crystal; space group; system; theory; remark; Seebeck coefficient (1e+18 cm⁻³ doping, 900 K) [μV/K]; Seebeck coefficient (1e+19 cm⁻³ doping, 900 K) [μV/K]; Seebeck coefficient (1e+20 cm⁻³ doping, 900 K) [μV/K]
Cu2ZnSnS4; P-42m; electrons; r²SCAN+SOC; The undoped crystal's own electrons and holes change the coefficient by 10 μV/K or more up to 10¹⁸ per cm³ at 300 K, up to 10¹⁹ at 600 K and up to 10²⁰ at 900 K, and the second set's often at heavier doping and lower temperature too. Those values hang on the gap, and on giving electrons and holes the same relaxation time. r2SCAN usually makes a gap too narrow. HSE06 gives these bands a gap of 0.98 eV; -71; -99; -138
Cs₃(NH₃)₄F₃; I4̄3d; conduction electrons; HSE06+SOC; -; -531; -334; -153